Calculated properties

formula; symmetry; case; theory; surface ionization energy [eV]; experiment
SrMnO₄B(100); Pnma, #62; terminated by O over B, from the bulk band edges; HSE; 6.53; -
C6H5K2NaO7; P-1; (010) surface, ending in K over 2 O, from the bulk band edges; HSE; 5.73; -
Tl2LaBr5; Pnma; (101) surface; r²SCAN+rVV10; 6.34; -
9R-barium manganite(10-14); -; terminated by half a layer of O over Mn, from the bulk band edges; r²SCAN+U; 6.12; -
InAg₂BS₄(110); I-4, #82; terminated by S over AgIn, from the bulk band edges; r²SCAN; 5.79; -
MoHf₂O₆(01-1); P-1, #2; terminated by O over O and Hf₂MoO₂, from the bulk band edges; HSE; 6.38; -
ZnLaPO(102); P4/nmm, #129; -; r²SCAN; 3.87; -
NbK₃S₄(011); Pnma, #62; terminated by S over KS, from the bulk band edges; HSE; 5.94; -
CuGaTeS; Cc; (010) surface, ending in Ga over TeS, from the bulk band edges; HSE; 5.47; -
SnAg₂BaTeSe₃(-111); P1, #1; terminated by TeSe over BaAg, from the bulk band edges; r²SCAN+rVV10; 4.55; -
GdNO₅H₂(10-1); P2₁, #4; terminated by 2 O over H, from the bulk band edges; r²SCAN+rVV10; 7.20; -
indium oxide(100); Pbcn, #60; -; r²SCAN; 5.97; In2O3 (Ia-3): surface ionisation energy = 8.15 eV